{"formula": "ZrWMoN2", "sg": "Cc", "xc": "PET-MAD-S 1.6 (machine-learned potential)", "bulk modulus K [GPa]": 270}
{"formula": "TaP4S5Cl5", "sg": "P-1", "xc": "r2SCAN+rVV10", "me* (17° from [110]) [m_0]": 4.4, "electron effective mass along a direction 15° from the reciprocal axis c* [m_0]": 6.3, "me* (17° from [1−10]) [m_0]": 11}
{"formula": "Mg-Y-Ni compound MgY2Ni", "sg": "P4/mmm", "case": "Mg_Ni^× defect, 32-atom cell, from the pure elements", "xc": "hybrid DFT (HSE06)", "remark": "doubtful: it includes the strain energy of another functional's geometry", "formation enthalpy [eV]": 0.88}
{"formula": "PbSiCSn", "sg": "P3m1", "xc": "DFT (r2SCAN)", "lowest optical phonon frequency at Γ (imaginary shown as negative) [cm⁻¹]": 28.08}
{"formula": "sodium tantalum oxide NaTa3O8", "sg": "P2_1/m", "xc": "DFT (r2SCAN)", "total magnetic moment per atom [Bohr magnetons per atom]": 0.00}
{"formula": "barium silicide Ba2Si", "sg": "Pnma", "case": "Ba_i defect, in the growth that favours it most", "xc": "r2SCAN with HSE06 band edges", "remark": "further charges may be stable", "defect formation energy of the +2 charge state for EF at the valence band edge [eV]": 1.22, "defect formation energy of the +1 charge state for EF at the valence band edge [eV]": 1.51, "defect formation energy of the 0 charge state for EF at the valence band edge [eV]": 1.81}
{"formula": "Zn(10-10)/single-layer WSe2 contact", "xc": "r2SCAN+rVV10", "vacuum-level shift ΔE_vac upon sheet adsorption [eV]": -0.0263}
{"formula": "molybdenum carbide Mo2C", "sg": "Pnma", "xc": "DFT (PBEsol)", "ΔHf [eV per atom]": -0.19, "experiment": "Mo2C (phase not stated): formation enthalpy = -11 kcal/mol (298 K, combustion calorimetry)"}
{"formula": "γ-BiB3O6", "case": "F_O defect, site 4e at 0.23 0.58 0.94, in the growth that favours it most", "xc": "r2SCAN with HSE06 band edges", "defect formation energy with EF halfway between the VBM and CBM [eV]": 0.19}
{"formula": "lanthanum cadmium silicide LaCdSi", "sg": "P6_3/mmc", "xc": "PET-OMat-S (machine-learned potential)", "lowest optical phonon frequency at Γ (imaginary shown as negative) [cm⁻¹]": 49.04}
{"formula": "keutschite (Cu2AgAsS4)", "xc": "r2SCAN+rVV10", "D_calc [g/cm^3]": 4.74, "energy relative to the most stable decomposition products [meV atom⁻¹]": 26, "energy of cohesion [eV per atom]": 3.59}
{"formula": "La6Ti3S14", "sg": "P3", "case": "(10-10) surface, ending in S over S, La, TiS and S, from the bulk band edges", "xc": "hybrid DFT (HSE06)", "surface electron affinity χ [eV]": 3.64}
{"formula": "AgCuGa2Te2Se2", "sg": "C2", "xc": "HSE06 with spin–orbit coupling", "intrinsic carrier concentration ni at T = 600 K [per cm³]": 3.2e+14, "intrinsic carrier concentration ni at T = 900 K [per cm³]": 2.3e+16}
{"formula": "Sr-In-Pb compound Sr3In4Pb", "sg": "Cmcm", "case": "mobile electrons", "xc": "r2SCAN with spin–orbit coupling", "remark": "The undoped crystal's own electrons and holes change the coefficient by 10 μV/K or more up to 10²¹ per cm³ at 300 K, up to 10²¹ at 600 K and up to 10²¹ at 900 K, and the second set's often at heavier doping and lower temperature too. Those values, of which some even have their sign reversed, hang on the overlap, and on giving electrons and holes the same relaxation time. r2SCAN can close a real gap. HSE06 gives these bands no gap", "(S²σ/τ)_max at room temperature [×10¹⁰ W/(m K² s)]": 0.97, "(S²σ/τ)_max at T = 600 K [×10¹⁰ W/(m K² s)]": 2.2, "(S²σ/τ)_max at T = 900 K [×10¹⁰ W/(m K² s)]": 2.1}
{"formula": "potassium vanadium chloride K2VCl6", "sg": "Immm", "xc": "r2SCAN+U+rVV10", "saturation magnetisation μ_0M_s [T]": 0.052}
{"formula": "potassium scandium fluoride KSc2F7", "sg": "Cmmm", "case": "Ba_K defect, in the growth that favours it most", "xc": "r2SCAN with HSE06 band edges", "remark": "further charges may be stable; Its formation energy is below zero at every Fermi level, so either the crystal takes up this defect in bulk, or a competing phase that would limit it isn't listed", "defect formation energy of the +1 charge state for EF at the valence band edge [eV]": -7.17, "defect formation energy of the 0 charge state for EF at the valence band edge [eV]": -0.46}
{"formula": "TaNbC2", "sg": "R-3m", "xc": "the RPA on formation and cohesion (on r2SCAN's orbitals)", "cohesive energy E_coh from ACFDT-RPA [eV per atom]": 8.02, "RPA-calculated E_form [eV per atom]": -0.71}
{"formula": "MgCo2O4", "sg": "R3m", "xc": "DFT (r2SCAN)", "ΔHf [eV per atom]": -1.78}
{"formula": "Ir-Pt-Cu-Ga compound IrPtCuGa", "sg": "F-43m", "xc": "DFT (r2SCAN)", "imaginary dielectric function ε2 (interband only) at 3 eV": 12, "imaginary dielectric function ε2 (interband only) at 5 eV": 6.6}
{"formula": "AgBi3O6", "sg": "P2/m", "xc": "DFT (PBEsol)", "lowest optical phonon frequency at Γ (imaginary shown as negative) [cm⁻¹]": 53.68}
{"formula": "LaRu2GeSi", "sg": "I4mm", "xc": "DFT (r2SCAN)", "ΔHf [eV per atom]": -0.85}
{"formula": "Ca4RhBi", "sg": "C2/c", "xc": "DFT (r2SCAN)", "saturation magnetisation μ_0M_s [T]": 0.013, "P(EF) [%]": 2}
{"formula": "AgBS2", "sg": "R3c", "xc": "DFT (r2SCAN)", "bulk modulus K [GPa]": 32}
{"formula": "Sn5SSe3Te", "sg": "I4mm", "case": "at 0.5 GPa", "xc": "GAM", "atomic volume [Å^3/atom]": 31.8}